{"formula": "Ag9Cu", "sg": "P4/mmm", "xc": "r²SCAN", "unit-cell volume (10 atoms) [Å³]": 167.2}
{"formula": "Y3AlSe2", "sg": "C2/m", "xc": "GGA-PBEsol", "cell volume (Z = 2) [Å³]": 288.8}
{"formula": "Ge2Te3", "sg": "C2/m", "xc": "r2SCAN+rVV10", "conventional cell volume (20 atoms) [Å³]": 705.8, "volume per atom [Å³]": 35.29}
{"formula": "ScAl2B5N8", "sg": "Cm", "xc": "GGA-PBEsol", "cell volume [Å³]": 251.5, "number of atoms in the cell": 32}